Calculated properties

compound, symmetry, case, theory, result
Ir3Te4Se2, "C2/m, #12", -, DFT-r2SCAN, σ_abs/V for a small spherical nanoparticle in water at λ = 400–700 nm 8.6 μm²/μm³; σ_abs/V for a small spherical nanoparticle in water at λ = 700–1350 nm 3.6 μm²/μm³
InTe, "R3m, #160", holes, HSE06+SOC, thermopower at room temperature for a doping level of 1e+18 cm⁻³ 344 μV/K; thermopower at room temperature for a doping level of 1e+19 cm⁻³ 164 μV/K; thermopower at room temperature for a doping level of 1e+20 cm⁻³ 52 μV/K